r2SCAN+rVV10 predicts that the orthorhombic dicobalt silicide (001)/cubic LaPt2 (111) interface has a shortest distance across of 2.30 Å.

r2SCAN+rVV10 predicts that the delafossite PtCoO2 (0001)/tetragonal tin(IV) fluoride (001) interface has a shortest distance across of 2.02 Å and an interface dipole of -2.14 eV.

r2SCAN+rVV10 gives the cubic rubidium oxide (111)/silica (101) (P4_12_12) interface a shortest distance across of 2.73 Å and an interface dipole of -5.97 eV.

r2SCAN+rVV10 gives the cubic TaIr3 (100)/cubic strontium titanate (100) interface a shortest distance across of 2.07 Å and an interface dipole of 0.93 eV.